Formula  Symmetry  System  Method  Remark  Result
orthorhombic SiCl2 (silicon(II) chloride)  Pnma, No. 62  P_Si, 1-in-8 replacement  r2SCAN+D3(BJ)  doubtful  net μ_spin per cell 0.333 μB; maximum spin magnetic moment on a single atom 0.026 μB
NiScS2  P3m1  -  r²SCAN  -  electronic DOS at the Fermi energy 0.54 per eV per atom
trigonal MnBr2 (manganese dibromide)  P-3m1, No. 164  -  r2SCAN+U+rVV10  -  manganese phonon band centre 143 1/cm; bromine phonon band centre 111 1/cm
orthorhombic Sr2CaSe3  Immm, No. 71  -  r2SCAN and r2SCAN+rVV10  -  εs 11
rhombohedral UNH  R-3m, No. 166  -  r²SCAN  -  resistivity–mean free path product along the worst axis 52.3 ×10⁻¹⁶ Ω m²; degree of transport spin polarisation 100 %
monoclinic BaRh2(SeO3)4  P2/c, No. 13  -  r²SCAN  -  C11 84.3 GPa; C12 52.1 GPa; C13 24.8 GPa; C22 129 GPa; C23 45.5 GPa; C33 118 GPa
cubic Mg3ZnTe4  P-43m, No. 215  -  GGA-PBEsol  without LO-TO splitting  maximum zone-center phonon frequency (no LO-TO splitting) 272 1/cm
trigonal Sc3Co8In  P3m1, No. 156  -  r²SCAN  -  ρ_calc 7.24 g/cm³